First-principles data

Calculations on Al4AsBi5Ga2 (P3m1) with DFT (PBEsol) yield an elastic stiffness c44 of 20.11 GPa, a ν (Hill average) of 0.293, a longitudinal wave speed c_L in a polycrystal of 3.460 km/s, a shear sound speed (polycrystalline) of 1.871 km/s and a Debye temperature from elastic wave velocities of 199.4 K.
With DFT (r2SCAN), we obtain for Sc8PTe4S3 (R-3m) a volume per atom of 21.4 A^3/atom.
Calculations on MnTe2 (P-3m1) with rev-vdW-DF2 yield a total magnetic moment per atom of 0.94 μ_B/atom.
With DFT (r2SCAN), we obtain for the NiSi/ZnS(001) metal-semiconductor junction a specific interface energy γ_i of 1.54 J m-2.
Calculations on AgBaScSe3 (Cmcm) (lattice fixed to that of BaYAgSe3) with PET-OMAD-S (machine-learned potential) (remark: without LO-TO splitting) yield a highest phonon wavenumber at q = 0 (without LO–TO splitting) of 208 1/cm.
Calculations on cubic NbN(100) on an orthorhombic Si2CN4(100) substrate with r2SCAN+rVV10 (remark: this method failed a lab check: work of separation) yield an ideal work of separation of 1.64 J m-2.
With vdW-DF-C09, we obtain for KLi3S2 (R-3m) a frequency of the lowest Γ-point optical mode (negative values denote imaginary frequencies) of 67.19 1/cm.
With DFT (r2SCAN), we obtain for ordered CuIn0.5Al0.5Se2 (I-42m) (at T = 300 K) a median mean free path of heat carriers of 230 nm, a median v_g of heat-carrying phonons of 2.3 km/s and a median heat-carrier lifetime of 85 ps.
Calculations on La2Rh (R-3m) (-2.4% biaxial strain in the (0001) plane) with DFT (r2SCAN) yield a frequency of the lowest Γ-point optical mode (negative values denote imaginary frequencies) of 60.13 1/cm.
With r2SCAN+rVV10 with HSE06 band edges, we obtain for R-3 CaSnO3(0001) on P4/nmm CaHI(001) a valence band offset ΔE_v (positive if lower in CaHI) of 0.680 eV and a conduction band offset ΔE_c (positive if lower in CaHI) of 1.57 eV.
With DFT (r2SCAN), we obtain for H6NaOsY (F-43m) (pressurized to 4 GPa) (remark: without LO-TO splitting) a highest phonon wavenumber at q = 0 (without LO–TO splitting) of 2026 1/cm.
Calculations on CuN2Sr2 (I4/mmm) with DFT (r2SCAN) (remark: the magnetic order is undecided) yield a highest magnetic moment on any atom of 0.27 Bohr magnetons, a saturation magnetisation μ_0M_s of 0.00 T, an absolute DOS spin polarization at E_F of 0.00 % and an energy of the lowest non-ferromagnetic order relative to the ferromagnetic state of -2 meV per magnetic atom.
With hybrid DFT (HSE06), we obtain for AuGa2Zr (P4/mmm) (pressurized to 1.5 GPa) a density of electronic states g(E) within roughly 0.2 eV on either side of the Fermi level of 0.287 states/eV per atom and a mean carrier speed at the Fermi energy of 7.959 10⁵ m/s.
With r2SCAN+rVV10, we obtain for PSb2Te3Y6 (C2/m) a bulk modulus B_0 of 68 GPa.
With DFT (r2SCAN), we obtain for V5S6 (P-31c) a bulk modulus B_0 of 91 GPa.
With r2SCAN+rVV10, we obtain for AgEuSb (P63/mmc) a principal component of the electric field gradient at the europium site of 0.76 ×10²¹ V/m², an asymmetry parameter η of the Eu EFG tensor of 0.00, a magnitude of the Eu quadrupole coupling constant of 16.7 MHz, a maximum europium nuclear quadrupole resonance (NQR) frequency of 5.00 MHz, a principal component of the electric field gradient at the silver site of 13.8 ×10²¹ V/m² and an asymmetry parameter η of the Ag EFG tensor of 0.00.
With r2SCAN+SOC, we obtain for Co2FeGa4Mn (C2/m) a Fe orbital magnetic moment (spin quantization axis along b) of 0.065 Bohr magnetons, a Co orbital magnetic moment (spin quantization axis along b) of 0.075 Bohr magnetons, a μ_orb of Fe (spins ∥ [−0.01 0 1]) of 0.062 Bohr magnetons and a μ_orb of Co (spins ∥ [−0.01 0 1]) of 0.074 Bohr magnetons.
With DFT (PBEsol), we obtain for ScTiAg4 (P4/mmm) a density of electronic states g(E) within roughly 0.4 eV on either side of the Fermi level of 0.504 states/eV per atom, a spin polarisation near the Fermi level of 12.37 % and a maximum local spin moment of 0.424 Bohr magnetons.
With DFT (r2SCAN), we obtain for La4In3 (R-3) a logarithmic derivative of the magnetic moment with respect to volume of 6.23 and a bulk modulus under hydrostatic loading of 41.9 GPa.
Calculations on AuCuIn (Imma) with DFT (r2SCAN) yield a frequency of the lowest Γ-point optical mode (negative values denote imaginary frequencies) of -27.27 1/cm.
Calculations on Br5CaFeK (C2/c) with r2SCAN+U+rVV10 yield an energy above the convex hull of 56 meV/atom and a mass per unit volume of 3.34 g/cm³.
Calculations on Cs3MnO3 (P-1) with DFT (r2SCAN) yield an electron effective mass of 3.00 m_0.
Calculations on AsHgP (Pna21) (temperature: 300) with derived from AMSET without the carriers' screening of phonons (r2SCAN's bands fitted to HSE06's, with spin-orbit coupling), and from the phonons' Boltzmann equation (r2SCAN+rVV10) yield a maximum p-type thermoelectric figure of merit at 600 K (κ_L scaled from 300 K) of 1.65.
Calculations on L12 LaTl3 (Pm-3m) with PBEsol+SOC yield a superconducting gap Δ of 0.29 meV, a relative width of the superconducting gap distribution of 22 %, a London magnetic penetration depth of 55 nm, a ξ of 240 nm, a γ (with electron-phonon mass enhancement) of 12 mJ/(K² mol of formula units) and a spin-summed Fermi-level DOS of 0.75 per eV per atom.
With hybrid DFT (HSE06), we obtain for AuRh7 (Fm-3m) (remark: without LO-TO splitting) a highest phonon wavenumber at q = 0 (without LO–TO splitting) of 242 1/cm.
With PET-MAD-S 1.6 (machine-learned potential), we obtain for MgPb3S3Se (R3m) (+3% biaxial strain in the (0001) plane) a volume per atom of 25.8 A^3/atom.
With PET-OMat-S (machine-learned potential), we obtain for Al3Co4Si (P4/mmm) an elastic stiffness c44 of 127.8 GPa, a ν (Hill average) of 0.299, a longitudinal wave speed c_L in a polycrystal of 6.855 km/s, a shear sound speed (polycrystalline) of 3.669 km/s and a Debye temperature from elastic wave velocities of 542.4 K.
Calculations on Y3NpS4 (R-3m) with DFT (r2SCAN) yield a density of states at the Fermi energy including spin-orbit interaction of 0.47 per eV per atom.
Calculations on B2MgO6Sr2 (C2/m) with DFT (PBEsol) yield a heat of formation of -2.88 eV atom⁻¹.
Calculations on Ba8PtHf7O24 (P-3m1) with DFT (r2SCAN) yield a total magnetic moment per atom of 0.00 μ_B/atom.
Calculations on n-type conduction in AlGeSe (R-3m) with HSE06+SOC yield a Seebeck coefficient S at T = 600 K and doping concentration 1e+18 cm⁻³ of -637 uV/K, a Seebeck coefficient S at T = 600 K and doping concentration 1e+19 cm⁻³ of -439 uV/K, a Seebeck coefficient S at T = 600 K and doping concentration 1e+20 cm⁻³ of -245 uV/K and a Seebeck coefficient S at T = 600 K and doping concentration 1e+21 cm⁻³ of -88 uV/K.
With OFR2, we obtain for RhSi2V2 (P4/mbm) (lattice fixed to that of Ti2RhSi2) a total magnetic moment per atom of 0.53 μ_B/atom.